DFT results

Calculations on Tl3AlF6 (I4/m, #87) with PBE yield a cell volume per atom of 18 Å³ per atom. With r2SCAN, we obtain for LiZnF3 (R3c, #161) a cell volume per atom of 10 Å³ per atom. Calculations on Th5O8Se2 (I4/mmm, #139) with r2SCAN yield a cell volume per atom of 16 Å³ per atom. With PET-OMAD-S (machine-learned potential), we obtain for Be2SeS (P-4m2, #115) ((4,4) superlattice) a cell volume per atom of 15 Å³ per atom. Calculations on Cd4AsPCl2 (Pm, #6) ((1,1) superlattice) with PET-MAD-S 1.6 (machine-learned potential) yield a cell volume per atom of 29 Å³ per atom. Calculations on NpOsB4 (Cmmm, #65) with r2SCAN yield a cell volume per atom of 10 Å³ per atom. Calculations on Mg(N3)2 (Ama2, #40) with r2SCAN yield a cell volume per atom of 20 Å³ per atom. With r2SCAN, we obtain for HfTiZn2Al4 (P4/mmm) a cell volume per atom of 16 Å³ per atom. With r²SCAN+rVV10, we obtain for TiTa5S (P4/nmm) a cell volume per atom of 17 Å³ per atom. Calculations on K3Au2Hg (Cmcm, #63) with r²SCAN+rVV10 yield a cell volume per atom of 33 Å³ per atom. Calculations on LiLaAl2 (Fm-3m) with r2SCAN yield a cell volume per atom of 23 Å³ per atom. Calculations on AlP (Cmc21, #36) with r2SCAN yield a cell volume per atom of 22 Å³ per atom. With r²SCAN+rVV10, we obtain for NaAgIn2Te4 (I-42m) a cell volume per atom of 35 Å³ per atom. With r²SCAN+rVV10, we obtain for CsCuC2 (P42/mmc) a cell volume per atom of 27 Å³ per atom. With PBEsol, we obtain for TaGeSi (P4/nmm) a cell volume per atom of 15 Å³ per atom. Calculations on NaAlSBr2 (Ima2, #46) with r2SCAN yield a cell volume per atom of 28 Å³ per atom.